Simulation summary

Cu3AuAl2 (C2/m)
functional: r2SCAN
calculated energy band gap: 0.00 eV

Sr5Ag2O8 (I4/mmm)
functional: HSE06
calculated energy band gap: 2.32 eV

BaDy2CoO5 (Immm)
functional: HSE06
remark: 4f levels left out
calculated energy band gap: 3.18 eV

Ti2PoSe6 (C2/m)
functional: r²SCAN+rVV10
calculated energy band gap: 0.34 eV